r2SCAN gives indium antimonate in No. 65 a bulk over shear modulus of 2.21, a longitudinal sound speed of 6.64 km/s, a transverse sound speed of 3.53 km/s, a mean sound speed of 3.94 km/s, a Debye temperature of 508 K and a minimum lattice thermal conductivity of 1.4 W/(m K).